Calculated properties

PBE gives antiperovskite ZnCo3C a cell volume (5 atoms) of 52.02 Å³.